First-principles data

Q: What does r2SCAN give for L21 InAg<sub>2</sub>Tm?
A: The cell volume V (16 atoms) is 325.3 Å³.

Q: What does PBE+D3(BJ) give for fluorite TiO2 [Fm-3m]?
A: The cell volume is 110.5 Å³, the number of atoms in the cell is 12 and the volume per atom is 9.209 Å³.

Task: estimate the r2SCAN result for AgGeTaO<sub>5</sub> [C2/c].
Answer: cell volume V (32 atoms) 420.8 Å³

Task: estimate the PET-MAD-S 1.6 (machine-learned potential) result for V<sub>2</sub>TiN [P4/nmm].
Answer: unit cell volume 92.52 Å³ and number of formula units Z 2

Task: estimate the MACE-MPA-0 (machine-learned potential) result for As<sub>2</sub>Sn<sub>2</sub>O<sub>7</sub> [Fd-3m].
Answer: volume of the unit cell 1112 Å³ and number of formula units Z 8

Q: What does PET-OMat-S (machine-learned potential) give for Ni<sub>3</sub>PtGeSi<sub>3</sub> [Pm]?
A: The unit cell volume (8 atoms) is 106.9 Å³ and the volume per atom is 13.36 Å³.

Q: What does HISS give for CuAuAgSbTe<sub>4</sub> [P222]?
A: The unit cell volume (Z = 1) is 220.5 Å³ and the volume per atom is 27.56 Å³.

Q: What does r²SCAN+U give for Ti<sub>2</sub>MgO<sub>4</sub> [P4<sub>1</sub>]?
A: The unit cell volume is 313.3 Å³ and the number of atoms in the cell is 28.

Q: What does HSE06 give for zincblende gallium nitride [F-43m]?
A: The conventional cell volume (8 atoms) is 90.96 Å³ and the volume per atom is 11.37 Å³.

Q: What does r2SCAN give for ScKr₂F₇ [No. 99]?
A: The unit cell volume (10 atoms) is 174.2 Å³.

Task: estimate the r2SCAN result for FeCo7 [R-3m].
Answer: unit cell volume (hexagonal axes) 520.3 Å³, number of formula units Z 6 and volume per atom 10.84 Å³

Q: What does r²SCANh give for Ag7AuP8N16 [P-4]?
A: The unit cell volume (Z = 1) is 351.7 Å³.

Task: estimate the r²SCAN+rVV10 result for RhSc<sub>2</sub>H<sub>2</sub> [I4/mmm].
Answer: unit cell volume 119.0 Å³, number of atoms in the cell 10 and volume per atom 11.90 Å³

Q: What does r²SCAN+rVV10 give for Bi<sub>4</sub>La<sub>2</sub>O<sub>9</sub> [C2]?
A: The unit cell volume is 497.4 Å³ and the number of atoms in the cell is 30.

Q: What does r2SCAN give for L12 Pt<sub>3</sub>Cr [Pm-3m]?
A: The unit cell volume is 59.13 Å³ and the number of formula units Z is 1.

Task: estimate the MACE-MPA-0+D3(BJ) (machine-learned potential) result for TiSc<sub>2</sub>CaO<sub>6</sub> [Imm2].
Answer: unit-cell volume 244.4 Å³, number of formula units Z 2 and volume per atom 12.22 Å³

Task: estimate the PET-MAD-S 1.6 (machine-learned potential) result for SnRbCl<sub>2</sub>I [P2<sub>1</sub>/m].
Answer: unit cell volume 369.0 Å³, number of atoms in the cell 10 and volume per atom 36.90 Å³

Task: estimate the LDA result for AlB2-type zirconium diboride.
Answer: unit-cell volume (3 atoms) 29.69 Å³

Q: What does HSE06 give for WTaB<sub>2</sub> [C2]?
A: The conventional cell volume is 85.60 Å³ and the number of formula units Z is 2.

Q: What does MACE-MPA-0 (machine-learned potential) give for SnGe2SiO8 [Imm2]?
A: The conventional cell volume (24 atoms) is 239.7 Å³ and the volume per atom is 9.987 Å³.

Task: estimate the r2SCAN result for SnSi5 [P-1].
Answer: unit cell volume (Z = 2) 266.9 Å³

Q: What does PBEsol give for YTaN2O [Fmmm]?
A: The unit cell volume is 483.5 Å³ and the number of formula units Z is 8.

Q: What does r²SCAN+rVV10 give for LiH [Fm-3m]?
A: The volume of the unit cell is 63.92 Å³ and the number of atoms in the cell is 8.

Task: estimate the r²SCANh result for In<sub>4</sub>As<sub>2</sub>Se<sub>3</sub> [Imm2].
Answer: unit cell volume 536.2 Å³ and number of atoms in the cell 18

Q: What does HSE06 give for dihafnium silicide (Hf<sub>2</sub>Si) [I4/mcm]?
A: The cell volume V is 221.3 Å³, the number of atoms in the cell is 12 and the volume per atom is 18.44 Å³.

Q: What does r2SCAN give for InTi<sub>3</sub>B<sub>4</sub> [P-6m2]?
A: The unit cell volume (Z = 1) is 89.76 Å³.

Task: estimate the r2SCAN result for dimolybdenum carbide (Mo<sub>2</sub>C) [I4<sub>1</sub>/amd].
Answer: unit-cell volume (12 atoms) 147.7 Å³ and volume per atom 12.31 Å³

Task: estimate the r²SCAN+U+rVV10 result for NiN<sub>2</sub>H<sub>6</sub>Br<sub>2</sub> [C2/m].
Answer: unit cell volume 257.6 Å³, number of atoms in the cell 22 and volume per atom 11.71 Å³

Q: What does r²SCAN+U give for UOCl2 [Pbam]?
A: The volume of the unit cell is 1108 Å³ and the number of atoms in the cell is 48.

Task: estimate the r²SCAN+D4 result for 2H-molybdenum diselenide.
Answer: conventional cell volume (Z = 2) 126.2 Å³

Q: What does PBE give for ordered PdHg<sub>0.5</sub>Zn<sub>0.5</sub> [I4/mmm]?
A: The volume of the unit cell is 130.6 Å³ and the number of atoms in the cell is 8.

Task: estimate the HSE06 result for CaAl2ThO6 [Pmc21].
Answer: unit-cell volume (20 atoms) 210.0 Å³